DFT results

We ran the study of a defect (r2SCAN+rVV10, against HSE06's band edges) on H in an interstitial position (H$_\text{i}$) in Te$_2$Se (P6$_3$mc) and found that its defect's formation energy in mid-gap, under the growth that favours it is 1.11 eV.
When P substituting for S (P$_\text{S}$) in Cu$_2$CdSiS$_4$ (Pc) is calculated with the study of a defect (r2SCAN, against HSE06's band edges), the defect's formation energy in mid-gap, under the growth that favours it is 0.73 eV.
When Pd substituting for As (Pd$_\text{As}$) in hatchite (TlAgPbAs$_2$S$_5$) is calculated with the study of a defect (r2SCAN+rVV10, against HSE06's band edges), the defect's formation energy in mid-gap, under the growth that favours it is 1.40 eV.
We ran the study of a defect (r2SCAN, against HSE06's band edges) on H in an interstitial position (H$_\text{i}$) in wurtzite gallium nitride (P6$_3$mc) and found that its defect's formation energy in mid-gap, under the growth that favours it is 1.91 eV.
We ran the study of a defect (r2SCAN, against HSE06's band edges, with one trapped carrier's self-interaction removed) on interstitial F in Sc3RhO6 (R-3) and found that its defect's formation energy in mid-gap, under the growth that favours it is 1.14 eV, its interstitial's formation energy in mid-gap, from its element is -2.08 eV and its defect's formation energy in mid-gap on its cheapest site, under the growth that favours it is 1.14 eV.